According to DFT (r2SCAN), rocksalt HfN (space group Fm-3m, no. 225) has a −ΔE for reaction with Mg(s) of 0.00 eV per Mg atom and a first-step magnesium uptake by weight of starting material of 0.0 %.